{"compound": "orthorhombic Al5P3As2", "space_group": "#44", "method": "DFT (LDA)", "unit cell volume [Å³]": 417.9, "number of formula units Z": 2}
{"compound": "tetragonal Ti2Ga5Ge", "space_group": "#115", "method": "DFT-r2SCAN", "cell volume V [Å³]": 123.4, "number of atoms in the cell": 8}
{"compound": "CoMnSe2", "space_group": "Cm", "method": "r²SCAN+rVV10", "unit cell volume [Å³]": 164.6, "number of atoms in the cell": 8}
{"compound": "monoclinic As2TeS2", "space_group": "#12", "method": "r²SCAN+rVV10", "unit cell volume (20 atoms) [Å³]": 493.6}
{"compound": "trigonal W2Mo2S3Se5", "space_group": "#156", "method": "PET-OMat-S+D3(BJ) (machine-learned potential)", "volume of the conventional unit cell [Å³]": 227.2, "number of formula units Z": 1}
{"compound": "rhombohedral Sn2Pb11Si", "space_group": "#160", "method": "DFT-PBEsol", "cell volume V (hexagonal axes) [Å³]": 1618, "number of formula units Z": 3}
{"compound": "BaInAlO4", "space_group": "R3m", "method": "DFT-PBEsol", "cell volume (hexagonal axes) [Å³]": 296.7, "number of formula units Z": 3}
{"compound": "orthorhombic HgSO4", "space_group": "#31", "method": "SevenNet-0+D3(BJ) (machine-learned potential)", "conventional cell volume [Å³]": 157.8, "number of formula units Z": 2}
{"compound": "HfNi5B2", "space_group": "Immm", "method": "DFT-r2SCAN", "unit cell volume [Å³]": 165.1, "number of formula units Z": 2, "volume per atom [Å³]": 10.32}
{"compound": "SnPb2P2Se6", "space_group": "P3", "method": "DFT-r2SCAN", "volume of the conventional unit cell [Å³]": 314.0, "number of formula units Z": 1, "volume per atom [Å³]": 28.55}
{"compound": "BaHfAs2O8", "space_group": "C2/m", "method": "SevenNet-0 (machine-learned potential)", "volume of the unit cell (24 atoms) [Å³]": 399.5, "volume per atom [Å³]": 16.65}
{"compound": "rhombohedral LaLuO3", "space_group": "#148", "method": "DFT-PBEsol", "conventional cell volume (hexagonal axes) [Å³]": 455.9, "number of formula units Z": 6}
{"compound": "orthorhombic TaZr2Mn", "space_group": "#71", "method": "r²SCAN+rVV10", "unit-cell volume (Z = 2) [Å³]": 143.7, "volume per atom [Å³]": 17.96}
{"compound": "tetragonal BaIn2Te4", "space_group": "#97", "method": "PET-MAD-S 1.6 (machine-learned potential)", "unit cell volume [Å³]": 534.7, "number of atoms in the cell": 14}
{"compound": "trigonal CdMgSSe", "space_group": "#156", "method": "DFT (LDA)", "volume of the conventional unit cell [Å³]": 197.2, "number of atoms in the cell": 8, "volume per atom [Å³]": 24.65}
{"compound": "Na2LiRhH4", "space_group": "Cmcm", "method": "DFT-r2SCAN", "unit cell volume [Å³]": 385.0, "number of formula units Z": 4}
{"compound": "tetragonal CaLaRu2Sn2", "space_group": "#99", "method": "r²SCAN-L", "conventional cell volume (6 atoms) [Å³]": 147.4}
{"compound": "D022 VNi3", "method": "revPBE+D3", "unit cell volume [Å³]": 85.36, "number of formula units Z": 2}
{"compound": "KScSiS4", "space_group": "P21", "method": "DFT-r2SCAN", "volume of the conventional unit cell (14 atoms) [Å³]": 326.3}
{"compound": "SrY2O4", "space_group": "Fd-3m", "method": "r²SCAN+U", "volume of the conventional unit cell (56 atoms) [Å³]": 935.2}
{"compound": "orthorhombic Ti8Si", "space_group": "#65", "method": "DFT-r2SCAN", "cell volume V (Z = 8) [Å³]": 1218, "volume per atom [Å³]": 16.92}
{"compound": "orthorhombic Cs3NaTe4", "space_group": "#71", "method": "DFT-PBEsol", "cell volume [Å³]": 754.6, "number of atoms in the cell": 16}
{"compound": "tetragonal Cd3S2Te", "space_group": "#119", "method": "DFT-PBEsol", "unit cell volume (12 atoms) [Å³]": 331.1}
{"compound": "orthorhombic GeSe2", "space_group": "#20", "method": "r²SCAN-L", "unit cell volume [Å³]": 739.1, "number of formula units Z": 8}